First-principles data

When YFeZn5 (P4/mmm) is calculated with PBEsol+DMFT (remark: not the ground state), the Sommerfeld coefficient is 34.167 mJ/(mol K²). We ran PBEsol+DMFT on Cr3Si-type V3As and found that its Sommerfeld coefficient is 5.304 mJ/(mol K²). We ran PBEsol+DMFT on Ta2Mo3Fe (R-3m) and found that its Sommerfeld coefficient is 32.580 mJ/(mol K²). We ran PBEsol+DMFT on Mg3NbAu4 (P4/mmm) (biaxially strained by -1% in the (001) plane) and found that its Sommerfeld coefficient is 7.968 mJ/(mol K²).